{"formula": "Ba1 F6 La1", "sg": "P-1", "xc": "r2SCAN", "volume of the unit cell [Å³]": 510.4, "number of formula units Z": 4}
{"formula": "Be3Al2C3", "sg": "P63/mmc", "xc": "PBE", "volume of the unit cell [Å³]": 143.0, "number of atoms in the cell": 16, "volume per atom [Å³]": 8.940}
{"formula": "Bi1 Br2 Cl2 Li1", "sg": "Cmmm", "xc": "r2SCAN+rVV10", "volume of the unit cell [Å³]": 339.4, "number of formula units Z": 2, "volume per atom [Å³]": 28.29}
{"formula": "InGa3O6", "sg": "Cm", "xc": "GFN1-xTB (tight binding)", "volume of the unit cell [Å³]": 237.1, "number of formula units Z": 2}
{"formula": "Ba1 O7 Ti2 Zr1", "sg": "C2", "xc": "PBEsol", "volume of the unit cell (22 atoms) [Å³]": 333.0}
{"formula": "CoPt5Zn4", "sg": "P4/mmm", "xc": "r2SCAN", "volume of the unit cell [Å³]": 140.1, "number of formula units Z": 1}
{"formula": "Mg1 O6 Sc2 Sn1", "sg": "P-3m1", "xc": "HSE06", "volume of the unit cell (10 atoms) [Å³]": 123.4}
{"formula": "Si(OH)F3", "sg": "Pc", "xc": "r2SCAN+rVV10", "volume of the unit cell (12 atoms) [Å³]": 103.6}